At the PBEsol level, Co2PtCu2 [Immm] shows a conventional cell volume of 118.2 Å³ and a number of formula units Z of 2.
According to r2SCAN, Ru2CoAl [P4/mmm] has a cell volume V (Z = 1) of 51.81 Å³ and a volume per atom of 12.95 Å³.
According to r2SCAN+U, ZrW3O8 [Pm-3m] has a unit cell volume (12 atoms) of 124.4 Å³ and a volume per atom of 10.37 Å³.
According to MACE-MPA-0 (machine-learned potential), Y4FeRuCo2 [Pm] has a cell volume (Z = 1) of 170.1 Å³.
At the PBE level, CoPd3B2 [Fmm2] shows a unit cell volume of 269.7 Å³ and a number of formula units Z of 4.
According to r2SCAN, GeSi3O8 [C2] has a unit cell volume of 344.2 Å³ and a number of formula units Z of 2.
At the PET-OMat-S (machine-learned potential) level, PdPt5 [P-6m2] shows a unit cell volume (6 atoms) of 93.82 Å³ and a volume per atom of 15.64 Å³.
At the r2SCAN level, In3Ga2PAs4 [Cm] shows a cell volume V of 510.7 Å³ and a number of formula units Z of 2.
According to r2SCAN, V4GaTe8 [F-43m] has a conventional cell volume of 1388 Å³ and a number of formula units Z of 4.
At the PBE level, D022 NbAl3 [I4/mmm] shows a cell volume V of 128.1 Å³ and a number of formula units Z of 2.
At the r2SCAN+rVV10 level, Zn2In2S5 [R3m] shows a cell volume (hexagonal axes, 27 atoms) of 588.3 Å³.
At the r2SCAN level, K2Pt [I4/mcm] shows a conventional cell volume of 381.0 Å³ and a number of atoms in the cell of 12.